First-principles data

[r²SCAN] Mg2Ni3In2 (space group R3m): imaginary dielectric function ε2 (interband only) at 3 eV = 12, imaginary dielectric function ε2 (interband only) at 5 eV = 5.8
[r²SCAN] Mn3AuN (space group Pm-3m): imaginary dielectric function ε2 (interband only) at 3 eV = 14, imaginary dielectric function ε2 (interband only) at 5 eV = 9.3
[r²SCAN] SrCu2Zn4 (space group I4/mmm): imaginary dielectric function ε2 (interband only) at 3 eV = 16, imaginary dielectric function ε2 (interband only) at 5 eV = 4.7
[r²SCAN] Yb2MnS4 (space group Fd-3m): imaginary dielectric function ε2 (interband only) at 3 eV = 1.0, imaginary dielectric function ε2 (interband only) at 5 eV = 5.2
[r²SCAN+rVV10] La4SbAsSe2 (space group P2/m): imaginary dielectric function ε2 (interband only) at 3 eV = 6.3, imaginary dielectric function ε2 (interband only) at 5 eV = 7.3
[r²SCAN] Sc5HfRu6 (space group Immm): imaginary dielectric function ε2 (interband only) at 0.5 eV = 28, imaginary dielectric function ε2 (interband only) at 0.75 eV = 12, imaginary dielectric function ε2 (interband only) at 1 eV = 4.4, imaginary dielectric function ε2 (interband only) at 1.25 eV = 2.7, imaginary dielectric function ε2 (interband only) at 1.5 eV = 5.4, imaginary dielectric function ε2 (interband only) at 2 eV = 9.5
[r²SCAN] hexagonal Laves phase LuRe2: imaginary dielectric function ε2 (interband only) at 3 eV = 16, imaginary dielectric function ε2 (interband only) at 5 eV = 10
[r²SCAN] Ca2Pd2GaAl (space group Ibam): imaginary dielectric function ε2 (interband only) at 0.5 eV = 74, imaginary dielectric function ε2 (interband only) at 0.75 eV = 43, imaginary dielectric function ε2 (interband only) at 1 eV = 25, imaginary dielectric function ε2 (interband only) at 1.25 eV = 13, imaginary dielectric function ε2 (interband only) at 1.5 eV = 12, imaginary dielectric function ε2 (interband only) at 2 eV = 15